| compound | symmetry | system | theory | remark | result |
|---|---|---|---|---|---|
| Zr2Ru5InSi2 | P4/mbm | - | r2SCAN meta-GGA | - | mean atomic volume 15.6 Å³/atom |
| PtCa3O4 | I4/mmm, #139 | - | r2SCAN meta-GGA | - | min. optical phonon freq. at Γ (imag. as negative) -170.9 cm-1 |
| hcp Dy | P63/mmc | (10-11) surface, ending in Dy over Dy | r2SCAN meta-GGA | 4f moments left out | Dy magnetic moment (topmost sites, within atomic spheres) 0.29 μ_B |
| RhSeCl | P3m1, #156 | - | r2SCAN+rVV10 | - | zz component of the Rh electric-field-gradient tensor in its principal axis system -1.44 ×10²¹ V/m²; rhodium electric field gradient (EFG) asymmetry parameter 0.00; zz component of the Se electric-field-gradient tensor in its principal axis system -18.2 ×10²¹ V/m²; selenium electric field gradient (EFG) asymmetry parameter 0.00; zz component of the Cl electric-field-gradient tensor in its principal axis system 3.46 ×10²¹ V/m²; chlorine electric field gradient (EFG) asymmetry parameter 0.00 |
| Li3Pt2Si | I41/amd | - | r2SCAN meta-GGA | - | perceptual lightness L* 80; a* (CIELAB colour) 3; CIELAB b* 10; C* (CIELAB color) 11 |
| Br3F | Cmc21 | - | HSE06+BSE | - | lowest direct exciton binding energy 1.761 eV; photon energy of the first optically allowed exciton resonance 1.866 eV |
| In2SeS2 | P-3m1, #164 | - | HSE06 with spin–orbit coupling | - | intrinsic σ/τ at 600 K 0.0010 ×10¹⁸ per Ω m s; intrinsic σ/τ at 900 K 0.050 ×10¹⁸ per Ω m s |
| PdRu2Y4 | R-3m, #166 | - | r2SCAN meta-GGA | - | compression modulus 90 GPa |
| anti-Ruddlesden–Popper Ca4As2O | I4/mmm, #139 | valence-band holes | HSE06 with spin–orbit coupling | - | absolute Seebeck coefficient S(T = 600 K) at doping level N = 1e+18 cm⁻³ 579 μV/K; absolute Seebeck coefficient S(T = 600 K) at doping level N = 1e+19 cm⁻³ 382 μV/K; absolute Seebeck coefficient S(T = 600 K) at doping level N = 1e+20 cm⁻³ 198 μV/K; absolute Seebeck coefficient S(T = 600 K) at doping level N = 1e+21 cm⁻³ 81 μV/K |
| 2D heterostructure InSe/HfSe3 | - | - | HSE06 with r2SCAN's spin-orbit shift | - | theoretical E_g(HfSe3) 1.05 eV; theoretical E_g(InSe) 2.39 eV |
| (001)-oriented stannite SnHgCu2Se4 surface | - | terminated by a half-occupied layer of Cu over 2 Se | r2SCAN meta-GGA | - | direction-averaged surface stress (tensile positive) 0.1 N/m |
| Sc2YAs3 | Immm, #71 | - | r2SCAN meta-GGA | - | absorption cross section per particle volume (C_abs/V) for a small sphere immersed in water, 400 to 700 nm 12 μm²/μm³; absorption cross section per particle volume (C_abs/V) for a small sphere immersed in water, 700 to 1350 nm 3.7 μm²/μm³ |